[r²SCAN+rVV10, harmonic, at constant volume] LiInSi₂O₆ pyroxene: harmonic heat capacity at 298 K by r2SCAN = 164 J/(mol K)
[r²SCAN] Co2AlSi (P4/mmm): energy above hull = 0.0 meV/atom, cohesive energy = 4.94 eV/atom, states at Fermi level = 0.24 per eV per atom, unenhanced Sommerfeld coefficient = 2.28 mJ/(mol K²), density = 6.59 g/cm³
[r²SCAN+U] CaCoO₃ (C2/c): energy above hull = 115 meV/atom, states at Fermi level = 0.12 per eV per atom, unenhanced Sommerfeld coefficient = 1.40 mJ/(mol K²), density = 4.58 g/cm³
[r²SCAN] La₅RuAg₄ (P4/mmm): energy above hull = 59 meV/atom, cohesive energy = 3.98 eV/atom, states at Fermi level = 0.81 per eV per atom, unenhanced Sommerfeld coefficient = 19.0 mJ/(mol K²), density = 7.66 g/cm³
[r²SCAN] Sc2Ni4Al3 (Cmce): energy above hull = 53 meV/atom, cohesive energy = 4.75 eV/atom, states at Fermi level = 0.55 per eV per atom, unenhanced Sommerfeld coefficient = 11.61 mJ/(mol K²), density = 5.22 g/cm³
[r²SCAN] PdIrF6 (R-3): isochoric heat capacity (50 K) = 37.6 J/(mol K), isochoric heat capacity (100 K) = 84.8 J/(mol K), isochoric heat capacity (200 K) = 140.8 J/(mol K), isochoric heat capacity (298 K) = 166.4 J/(mol K), isochoric heat capacity (600 K) = 189.6 J/(mol K), isochoric heat capacity (1000 K) = 196.0 J/(mol K)
[r²SCAN] NdNiGe₂ (Cmcm): energy above hull = 0.0 meV/atom, states at Fermi level = 0.42 per eV per atom, unenhanced Sommerfeld coefficient = 3.96 mJ/(mol K²), density = 7.80 g/cm³
[r²SCAN+rVV10, harmonic, at constant volume] InGaTe (P3m1): harmonic heat capacity at 298 K by r2SCAN = 73.8 J/(mol K)
[r²SCAN] MgHfPd₆ (P4/mmm): energy above hull = 0.0 meV/atom, cohesive energy = 4.78 eV/atom, states at Fermi level = 0.64 per eV per atom, unenhanced Sommerfeld coefficient = 12.08 mJ/(mol K²), density = 11.25 g/cm³, formation energy with spin-orbit coupling = -0.695 eV/atom
[r²SCAN] AgAu₂Bi₂ (P4/mbm): energy above hull = 119 meV/atom, cohesive energy = 2.78 eV/atom, states at Fermi level = 0.36 per eV per atom, unenhanced Sommerfeld coefficient = 4.25 mJ/(mol K²), density = 13.11 g/cm³, formation energy with spin-orbit coupling = 0.108 eV/atom
[r²SCAN] TiNbIn (C2/m): energy above hull = 39 meV/atom, cohesive energy = 4.66 eV/atom, states at Fermi level = 0.72 per eV per atom, unenhanced Sommerfeld coefficient = 5.10 mJ/(mol K²), density = 7.49 g/cm³
[r²SCAN] Li₃Ce₂HfS₆ (C2/m): energy above hull = 65 meV/atom, cohesive energy = 4.97 eV/atom, states at Fermi level = 0.38 per eV per atom, unenhanced Sommerfeld coefficient = 10.7 mJ/(mol K²), density = 4.45 g/cm³, formation energy with spin-orbit coupling = -1.902 eV/atom
[PBEsol+DMFT] YZrCo₂ (P4/mmm), (110) surface plane, 4.5 Å film: electronic heat capacity coefficient γ = 14.524 mJ/(mol K²)
[r²SCAN] Sc4NiIrCu2 (R-3m): energy above hull = 6 meV/atom, cohesive energy = 5.01 eV/atom, states at Fermi level = 0.57 per eV per atom, unenhanced Sommerfeld coefficient = 10.72 mJ/(mol K²), density = 7.01 g/cm³, formation energy with spin-orbit coupling = -0.549 eV/atom
[PBEsol+DMFT] AlB2-type molybdenum diboride (MoB2): electronic heat capacity coefficient γ = 4.125 mJ/(mol K²) [experiment: MoB2 (phase not stated): Sommerfeld coefficient = 3.39 mJ/(mol K²)]
[r²SCAN+U] RbUO₃ (Pm-3m): isochoric heat capacity (50 K) = 25.5 J/(mol K), isochoric heat capacity (100 K) = 61.5 J/(mol K), isochoric heat capacity (200 K) = 96.0 J/(mol K), isochoric heat capacity (298 K) = 109.0 J/(mol K), isochoric heat capacity (600 K) = 120.0 J/(mol K), isochoric heat capacity (1000 K) = 123.0 J/(mol K)
[r²SCAN] CaLa₃Ir (P2₁): energy above hull = 40 meV/atom, cohesive energy = 4.59 eV/atom, states at Fermi level = 0.90 per eV per atom, unenhanced Sommerfeld coefficient = 10.55 mJ/(mol K²), density = 6.18 g/cm³, formation energy with spin-orbit coupling = -0.378 eV/atom
[PBEsol+DMFT] Ti₂TaAl₃ (Cmmm), -2.4% uniaxial strain along [100]: electronic heat capacity coefficient γ = 10.536 mJ/(mol K²)
[r²SCAN] EuIrIn₄ (Cmcm): energy above hull = 12 meV/atom, cohesive energy = 3.64 eV/atom, states at Fermi level = 0.50 per eV per atom, unenhanced Sommerfeld coefficient = 7.08 mJ/(mol K²), density = 9.38 g/cm³, formation energy with spin-orbit coupling = -0.492 eV/atom
[r²SCAN] Ba₂PdZrO₆ (Fm-3m): vibrational entropy (50 K) = 15 J/(mol K), vibrational entropy (100 K) = 58 J/(mol K), vibrational entropy (200 K) = 150 J/(mol K), vibrational entropy (298 K) = 225 J/(mol K), vibrational entropy (600 K) = 380 J/(mol K), vibrational entropy (1000 K) = 503 J/(mol K)
[r²SCAN, harmonic, at constant volume] ZrRu₃C (Pm-3m): harmonic heat capacity at 298 K by r2SCAN = 106.5 J/(mol K)
[r²SCAN+rVV10] Ba2AuTe2F2 (P-4m2): vibrational entropy (50 K) = 54.6 J/(mol K), vibrational entropy (100 K) = 128.1 J/(mol K), vibrational entropy (200 K) = 231.0 J/(mol K), vibrational entropy (298 K) = 297.5 J/(mol K), vibrational entropy (600 K) = 417.2 J/(mol K), vibrational entropy (1000 K) = 505.4 J/(mol K)
[r²SCAN] Hf₄Bi₃ (I-43d): energy above hull = 121 meV/atom, cohesive energy = 4.73 eV/atom, states at Fermi level = 0.69 per eV per atom, unenhanced Sommerfeld coefficient = 11.41 mJ/(mol K²), density = 13.3 g/cm³, formation energy with spin-orbit coupling = -0.085 eV/atom
[r²SCAN] TlPt2Se3 (P-3m1): vibrational entropy (50 K) = 43.8 J/(mol K), vibrational entropy (100 K) = 102.0 J/(mol K), vibrational entropy (200 K) = 187.2 J/(mol K), vibrational entropy (298 K) = 243.0 J/(mol K), vibrational entropy (600 K) = 345.0 J/(mol K), vibrational entropy (1000 K) = 421.2 J/(mol K)
[PBEsol+DMFT] Ni₅AlSe₂ (I4/mmm), +2.25% biaxial strain in the (001) plane: electronic heat capacity coefficient γ = 14.280 mJ/(mol K²)
[r²SCAN+rVV10] RbLi2Au2Sb2 (R-3m): energy above hull = 0.0 meV/atom, cohesive energy = 3.03 eV/atom, states at Fermi level = 0.16 per eV per atom, unenhanced Sommerfeld coefficient = 2.66 mJ/(mol K²), density = 7.10 g/cm³, formation energy with spin-orbit coupling = -0.565 eV/atom
[r²SCAN] Ti₂RhZn (P4/mmm): energy above hull = 76 meV/atom, cohesive energy = 4.57 eV/atom, states at Fermi level = 0.79 per eV per atom, unenhanced Sommerfeld coefficient = 7.44 mJ/(mol K²), density = 7.32 g/cm³
[r²SCAN+rVV10] IrSb3S6 (P21/m): vibrational entropy (50 K) = 45 J/(mol K), vibrational entropy (100 K) = 114 J/(mol K), vibrational entropy (200 K) = 235 J/(mol K), vibrational entropy (298 K) = 322 J/(mol K), vibrational entropy (600 K) = 488 J/(mol K), vibrational entropy (1000 K) = 614 J/(mol K)
[r²SCAN] SrSnS₃ (Pnma): vibrational entropy (50 K) = 16.5 J/(mol K), vibrational entropy (100 K) = 52.5 J/(mol K), vibrational entropy (200 K) = 115.5 J/(mol K), vibrational entropy (298 K) = 160.0 J/(mol K), vibrational entropy (600 K) = 243.5 J/(mol K), vibrational entropy (1000 K) = 306.5 J/(mol K)
[r²SCAN] Sc₄NiBi₂ (I4/mcm): energy above hull = 18 meV/atom, cohesive energy = 4.26 eV/atom, states at Fermi level = 0.18 per eV per atom, unenhanced Sommerfeld coefficient = 2.94 mJ/(mol K²), density = 6.60 g/cm³, formation energy with spin-orbit coupling = -0.620 eV/atom
[r²SCAN] Sr₃In₈ (Immm): energy above hull = 36 meV/atom, cohesive energy = 2.72 eV/atom, states at Fermi level = 0.37 per eV per atom, unenhanced Sommerfeld coefficient = 9.6 mJ/(mol K²), density = 5.80 g/cm³
[PBEsol+DMFT] Rh5Ag3 (Pmm2), on the lattice of Co5Ag3: electronic heat capacity coefficient γ = 28.624 mJ/(mol K²)